Simulation summary

C11H20N2O3 (P1) by r²SCAN+rVV10 => computed band gap 5.2 eV
iridium silicide Ir₃Si (I4/mcm, tetragonal), 600 K by r2SCAN => frequency below which heat is carried (50%) 84 cm-1, frequency below which heat is carried (90%) 176 cm-1
zinc aluminum selenide ZnAl₂Se₄ (I4̄2m, tetragonal), (110)-plane biaxial strain: +2% by PBEsol+U => energy relative to the unstrained cell 5.598 meV/atom, mean in-plane stress, positive in tension 1.926 GPa
Zn2NiAsO6 (C2/c) by HSE06 => sizes of the largest moments within atomic spheres (Ni) 0.91 μB